Simulation summary

crystal	symmetry	theory	remark	maximum zone-center phonon frequency (no LO-TO splitting) [cm⁻¹]
LaCoBN	P4/nmm	MACE-MPA-0 (machine-learned potential)	without LO-TO splitting	837